{"formula": "Dy2O2Se", "sg": "P-3m1", "xc": "SevenNet-l3i5 (machine-learned potential)", "volume of the conventional unit cell (Z = 1) [Å³]": 87.53}
{"formula": "bcc Ar", "xc": "rVV10", "volume of the conventional unit cell (2 atoms) [Å³]": 70.08}
{"formula": "CdAt2", "sg": "R-3m", "xc": "optB88-vdW", "volume of the conventional unit cell (hexagonal axes, 9 atoms) [Å³]": 368.0}
{"formula": "Ag2CdGeS3Se", "sg": "Cm", "xc": "GGA-PBEsol", "volume of the conventional unit cell [Å³]": 368.7, "number of atoms in the cell": 16}
{"formula": "As6S5", "sg": "P1", "xc": "r2SCAN+rVV10", "volume of the conventional unit cell (33 atoms) [Å³]": 848.8}
{"formula": "Nb3S4", "sg": "P63/m", "xc": "r2SCAN meta-GGA", "volume of the conventional unit cell (Z = 2) [Å³]": 272.7, "volume per atom [Å³]": 19.48}
{"formula": "SrPbTe2", "sg": "R-3m", "xc": "r2SCAN+rVV10", "volume of the conventional unit cell (hexagonal axes) [Å³]": 430.1, "number of formula units Z": 3}
{"formula": "HgGa4Sb4Te", "sg": "R3m", "xc": "HSE06+D3", "volume of the conventional unit cell (hexagonal axes, Z = 3) [Å³]": 860.7, "volume per atom [Å³]": 28.69}
{"formula": "CePt2Au3", "sg": "P6/mmm", "xc": "r2SCAN meta-GGA", "volume of the conventional unit cell [Å³]": 119.0, "number of formula units Z": 1}
{"formula": "SrGa2Ge2O8", "sg": "P21/c", "xc": "HSE06 hybrid DFT", "volume of the conventional unit cell (52 atoms) [Å³]": 775.8}
{"formula": "Sr2CuZn", "sg": "Amm2", "xc": "vdW-DF2", "volume of the conventional unit cell (Z = 2) [Å³]": 253.6}
{"formula": "La2Co2S5", "sg": "Pnma", "xc": "HSE06+D3", "volume of the conventional unit cell (36 atoms) [Å³]": 739.4}